Pn-3m Ag2O(110) on F-43m GaP(110) by r2SCAN+rVV10 with HSE06 band edges => VBO (Ag2O − GaP) -0.65 eV, CBO (Ag2O − GaP) -1.83 eV